RhTaMoO7 in P2_1/c, monoclinic
functional: r2SCAN+rVV10
computed E_g: 1.4 eV

ordered Cs1.5Rb0.5TlH3 in P-3m1, trigonal
functional: r2SCAN+rVV10 shifted to the HSE06 gap
computed absorption edge offset above E_g: 0.46 eV
direct absorption onset at α = 10 μm⁻¹: 2.84 eV
coefficient of direct absorption for 589 nm light: 0.00 per μm
photovoltaic efficiency limit of a 0.5 μm film from direct optical transitions: 9.3 %

SnTiTe4 in P2/m, monoclinic, pressurized to 1.5 GPa
functional: HSE06+D3(BJ)
lowest zone-centre optic mode frequency (negative when imaginary): 50.37 cm^-1

MgPd5Au6 in Cmmm
functional: r²SCAN
mean imaginary part of the interband dielectric function from 800 to 2500 nm: 27

Sc3TiC2Se2 in P3m1
functional: r²SCAN
ε_2^inter(0.5 eV): 10
ε_2^inter(0.75 eV): 3.3
ε_2^inter(1 eV): 3.3
ε_2^inter(1.25 eV): 5.8
ε_2^inter(1.5 eV): 6.1
ε_2^inter(2 eV): 12

Li4HfS4 in I-42m, tetragonal
functional: GGA-PBEsol
E_form: -1.3 eV per atom

CeTi2O6 in C2/c, monoclinic, T = 300 K
functional: r²SCAN
κ_L along a in a single 100 nm grain: 2.1 W m⁻¹ K⁻¹
intragrain lattice thermal conductivity along b for a grain size of 100 nm: 2.4 W m⁻¹ K⁻¹
grain-interior phonon thermal conductivity parallel to c at 100 nm grain size: 3.4 W m⁻¹ K⁻¹

Ag3Mn3TiS8 in R-3m, rhombohedral
functional: r²SCAN
remark: metallic, and in good metals electrons carry most of the heat
bulk/shear modulus ratio: 5.00
P-wave velocity V_P: 4.38 km/s
v_t: 1.74 km/s
Debye velocity: 1.97 km/s
characteristic Debye temperature Θ: 222 K
κ_L,min: 0.63 W m⁻¹ K⁻¹

cubic PbSe(100)/orthorhombic CaSO4(010)
functional: r2SCAN+rVV10
work of separation: 0.25 J m-2
smallest cross-interface atomic separation: 2.92 angstrom
interface dipole (ID): 0.04 eV

Zr2NiGe2 in C2/m
functional: r²SCAN
single-crystal elastic constant C11: 264 GPa
single-crystal elastic constant C12: 116 GPa
single-crystal elastic constant C13: 72.3 GPa
single-crystal elastic constant C22: 232 GPa
single-crystal elastic constant C23: 113 GPa
single-crystal elastic constant C33: 263 GPa

In0.1875Al0.8125As/In0.5Ga0.5As on InP(001)
functional: HSE06 + SOC
conduction band step from In0.1875Al0.8125As to In0.5Ga0.5As: -0.742 eV
valence band step from In0.5Ga0.5As to In0.1875Al0.8125As: -0.359 eV
computed E_g(In0.1875Al0.8125As): 1.75 eV
computed E_g(In0.5Ga0.5As): 0.652 eV

PdCu8 in I4/mmm, tetragonal, ε_[001] = +1.2%, uniaxial
functional: GGA-PBEsol
mean atomic volume: 12 Å3/atom